DFT results

We ran r2SCAN with spin–orbit coupling on monoclinic BrClINbO in C2, #5 and found that its valence-band spin splitting is 34 meV, its spin-splitting coefficient α_VB is 0.22 eV Å and its magnitude of the conduction-band spin splitting is 27 meV.
When orthorhombic CdKO4P in Cmcm, #63 is calculated with r2SCAN with spin–orbit coupling, the valence-band spin splitting is 0.00 meV, the spin-splitting coefficient α_VB is 0.00 eV Å, the magnitude of the conduction-band spin splitting is 0.00 meV and the conduction-band spin-splitting constant α is 0.00 eV Å.
We ran r2SCAN with spin–orbit coupling on orthorhombic Cs2PoS2 in Cmc21, #36 and found that its valence-band spin splitting is 4 meV and its magnitude of the conduction-band spin splitting is 91 meV.
We ran r2SCAN with spin–orbit coupling on trigonal calcium titanium tungsten oxide CaTiWO6 in P-31c, #163 and found that its valence-band spin splitting is 0.00 meV, its spin-splitting coefficient α_VB is 0.00 eV Å, its magnitude of the conduction-band spin splitting is 0.00 meV and its conduction-band spin-splitting constant α is 0.00 eV Å.
When tetragonal scandium indium fluoride ScIn3F6 in I4/m, #87 is calculated with r2SCAN with spin–orbit coupling, the valence-band spin splitting is 0.00 meV, the spin-splitting coefficient α_VB is 0.00 eV Å, the magnitude of the conduction-band spin splitting is 0.00 meV and the conduction-band spin-splitting constant α is 0.00 eV Å.
We ran r2SCAN with spin–orbit coupling on trigonal strontium cadmium bromide Sr2CdBr6 in P-3, #147 and found that its valence-band spin splitting is 0.00 meV, its spin-splitting coefficient α_VB is 0.00 eV Å, its magnitude of the conduction-band spin splitting is 0.00 meV and its conduction-band spin-splitting constant α is 0.00 eV Å.
When TlPbYBr6 in P-31c is calculated with r2SCAN with spin–orbit coupling, the valence-band spin splitting is 0.00 meV, the spin-splitting coefficient α_VB is 0.00 eV Å, the magnitude of the conduction-band spin splitting is 0.00 meV and the conduction-band spin-splitting constant α is 0.00 eV Å.
When tetragonal titanium iron platinum antimonide Ti2FePtSb2 in I-42d, #122 is calculated with r2SCAN with spin–orbit coupling, the valence-band spin splitting is 0.00 meV and the magnitude of the conduction-band spin splitting is 0.00 meV.
We ran r2SCAN with spin–orbit coupling on Ca3Rh(CN)3 in P63/m and found that its valence-band spin splitting is 0.00 meV, its spin-splitting coefficient α_VB is 0.00 eV Å, its magnitude of the conduction-band spin splitting is 0.00 meV and its conduction-band spin-splitting constant α is 0.00 eV Å.
When CsBS2 in R-3c is calculated with r2SCAN with spin–orbit coupling, the valence-band spin splitting is 0.00 meV, the spin-splitting coefficient α_VB is 0.00 eV Å, the magnitude of the conduction-band spin splitting is 0.00 meV and the conduction-band spin-splitting constant α is 0.00 eV Å.
When triclinic C18H10BF2N3 in P-1, #2 is calculated with r2SCAN with spin–orbit coupling, the valence-band spin splitting is 0.00 meV, the spin-splitting coefficient α_VB is 0.00 eV Å, the magnitude of the conduction-band spin splitting is 0.00 meV and the conduction-band spin-splitting constant α is 0.00 eV Å.
We ran r2SCAN with spin–orbit coupling on orthorhombic H2ILiS in Pmma, #51 and found that its valence-band spin splitting is 0.00 meV, its spin-splitting coefficient α_VB is 0.00 eV Å, its magnitude of the conduction-band spin splitting is 0.00 meV and its conduction-band spin-splitting constant α is 0.00 eV Å.
When Rb4K2BiSb in P-6m2 is calculated with r2SCAN with spin–orbit coupling, the valence-band spin splitting is 0.00 meV and the magnitude of the conduction-band spin splitting is 0.00 meV.
We ran r2SCAN with spin–orbit coupling on monoclinic cesium aluminum telluride Cs3AlTe3 in P21/c, #14 and found that its valence-band spin splitting is 0.00 meV, its spin-splitting coefficient α_VB is 0.00 eV Å, its magnitude of the conduction-band spin splitting is 0.00 meV and its conduction-band spin-splitting constant α is 0.00 eV Å.
When monoclinic CoPSe (cobalt phosphoselenide) in P21/c, #14 is calculated with r2SCAN with spin–orbit coupling, the valence-band spin splitting is 0.00 meV, the spin-splitting coefficient α_VB is 0.00 eV Å, the magnitude of the conduction-band spin splitting is 0.00 meV and the conduction-band spin-splitting constant α is 0.00 eV Å.
We ran r2SCAN with spin–orbit coupling on Ca3SnI2 in Immm and found that its valence-band spin splitting is 0.00 meV, its spin-splitting coefficient α_VB is 0.00 eV Å, its magnitude of the conduction-band spin splitting is 0.00 meV and its conduction-band spin-splitting constant α is 0.00 eV Å.